According to r2SCAN shifted to the HSE06 gap with spin–orbit coupling, Li2O15P2U3 (No. 141) has a refractive index at 589 nm (E ⊥ c) of 1.75 and an index of refraction along c at a wavelength of 589 nm of 1.86.